DFT (r2SCAN) gives rhombohedral Os$_3$UCe$_2$ (space group R$\bar{3}$m, #166) a states at Fermi level with spin-orbit coupling of 1.14 per eV per atom. optB86b-vdW predicts that cubic trichromium silicide (space group Fm$\bar{3}$m, #225) has a bulk modulus of 213 GPa. When PbSiO3 (phase not stated) is measured, the formation enthalpy is -273.7 kcal/mol (298 K). hybrid DFT (HSE06) predicts that cubic lead metasilicate (space group Pm$\bar{3}$m, #221) has an energy of formation of -1.83 eV per atom. r²SCAN with spin–orbit coupling predicts that tetragonal Co$_8$Ge (space group I4/mmm, #139) has a magnetic anisotropy constant of -0.32 MJ/m³, a magnetic anisotropy energy of -0.025 meV per magnetic atom and a spin magnetisation of 1.63 T. DFT (r2SCAN) predicts that monoclinic Pd$_2$Yb$_5$ (space group C2/c, #15) has a mean Bader basin volume (Yb) of 23.5 Å³ and a mean Bader basin volume (Pd) of 36.8 Å³. r²SCAN with HSE06 band edges gives the Al$_{Ti}$ defect in monoclinic Ti$_4$Ba$_2$O$_9$F$_2$ (space group C2/m, #12) (Wyck. 4i, x/a = 0.17, y/b = 0, z/c = 0.23) (remark: further charges may be stable) a unpaired electrons (charge 0) of 1 and a unpaired electrons (charge -1) of 0.00. r²SCAN+U predicts that Ni2CoTi3(PO4)6 (space group P1) has an elastic constant (C24) of -3.1 GPa, an elastic constant (C25) of -2.2 GPa, an elastic constant (C26) of -13.8 GPa, an elastic constant (C34) of -7.2 GPa, an elastic constant (C35) of -10.8 GPa and an elastic constant (C36) of -7.4 GPa. DFT (r2SCAN) predicts that tetragonal PuNaK$_2$F$_8$ (space group I4/mmm, #139) has an effective density of valence states at 300 K of 1.7e+21 per cm³, a distance to the next valence band of its spin of 0.00 eV and a distance to the valence top of the other spin of 0.62 eV.